We ran r2SCAN on BeLu2B2C2 (space group #65) and found that its magnetic moment is 0.00 μB/formula unit.

We ran r2SCAN on FeMnCrAs (space group #216) and found that its magnetic moment is 1.98 μB/formula unit.

We ran HSEsol on VMnO3 (space group #148) (remark: other calculations of this phase find no net moment) and found that its magnetic moment is 4.0 μB/formula unit.

When MgMn3Te4 (space group Pmma) is calculated with r2SCAN+rVV10, the magnetic moment is 0.00 μB/formula unit.

When NiFeB2 (space group #74) is calculated with PBE (remark: another spin order may be lower), the magnetic moment is 0.80 μB/formula unit.

When Mg2B2O (space group #166) is calculated with LDA, the magnetic moment is 0.00 μB/formula unit.

When IrVSi (space group #62) is calculated with r2SCAN, the magnetic moment is 0.00 μB/formula unit.

We ran PBEsol on Cd2AgCe (space group #221) (remark: another spin order may be lower) and found that its magnetic moment is 1.21 μB/formula unit.

When MnAl2 (space group Fddd) is calculated with OFR2 (remark: another spin order may be lower), the magnetic moment is 1.00 μB/formula unit.

We ran r2SCAN+U on V2PuPbO8 (space group #12) and found that its magnetic moment is 4.00 μB/formula unit.

When Ta3N4 (space group I4/mmm) is calculated with r2SCAN, the magnetic moment is 0.00 μB/formula unit.

We ran r2SCAN on NbKO2 (space group #194) and found that its magnetic moment is 0.00 μB/formula unit.